Compound & Space group & Functional & avg. Im ε_inter for λ from 800 to 2500 nm \\
\hline
rhombohedral Y2NiAl6Si4 & #166 & r²SCAN & 19 \\
orthorhombic La2PtSn4 & #38 & r²SCAN & 23 \\
monoclinic Hf2Te3 & #12 & r2SCAN+rVV10 & 22 \\
tetragonal Ta2Ga3Al3 & #115 & r²SCAN & 10 \\
tetragonal CaIrAlSi2 & #119 & r²SCAN & 22 \\
orthorhombic CaRh6Sn6 & #71 & r²SCAN & 21 \\
hexagonal ScPt3 & #194 & r²SCAN & 36 \\
Ni2TaSn & P63/mmc & r²SCAN & 20 \\
tetragonal HfNb2Pd9 & #139 & r²SCAN & 20 \\
Y2AlGe2 & P4/mbm & r²SCAN & 24 \\
Rh2ZnGa & P4/mmm & r²SCAN & 14 \\
perovskite LaPdO3 & - & r²SCAN & 5.4 \\
tetragonal Y5RuZn4 & #123 & r²SCAN & 19 \\
hexagonal Hf2BiAs & #194 & r²SCAN & 35 \\
hexagonal Ir2Al5 & #194 & r²SCAN & 28 \\
CsCl-type ScPt & - & r²SCAN & 5.8 \\
tetragonal Ac2Au4ZnSi3 & #115 & r²SCAN & 28 \\
MgPd4In & Cmmm & r²SCAN & 20 \\
MgHf2P3 & P-3m1 & r²SCAN & 10 \\
tetragonal La2Pd3PtP4 & #115 & r²SCAN & 32 \\
monoclinic Tl4Br3F2 & #12 & r2SCAN+rVV10 & 5.2 \\
tetragonal SrPdSn2Si & #107 & r²SCAN & 34 \\
tetragonal Y3Cu4As4O2 & #139 & r²SCAN & 15 \\
NiRh2B2 & C2/c & r²SCAN & 35 \\